La2MgAl3 (R-3m), (20-25) surface | r2SCAN+rVV10 | work function Φ 3.16 eV
Li3CoO3 (No. 2) | r2SCAN+U | electron mass 23° off the [101] direction 5.8 m0 | electron mass 23° off the [110] direction 18 m0
CoCrI6 (No. 15) | r2SCAN+U+rVV10 | density of states at the Fermi level 0.86 per eV per atom
Ca18ScGa17Se18S27 (No. 156) | DFT-HSE06 | computed band-gap energy (incl. SOC) 1.92 eV
BaAuIn3 (No. 107) | DFT-r2SCAN | computed band-gap energy (incl. SOC) 0.00 eV
KCuSe (P63/mmc), P substituting for Se, 1 in 8 | HLE16 | computed E_gap (HOMO-LUMO) 0.000 eV
Co2Ni3 (R-3m) | DFT-r2SCAN | bulk modulus K 222 GPa
Ni12Sn3Te (No. 123) | DFT-r2SCAN | free-carrier plasma energy without interband screening 2.42 eV | minimum Drude plasma frequency over polarization directions 1.51 eV | energy of the lowest plasmon mode 16.64 eV | Q_LSP (−ε′/ε″) at 633 nm 0.63 | percentage of solar radiation absorbed by an opaque slab 37 % | luminous transmittance of a 10 nm thick film 29 %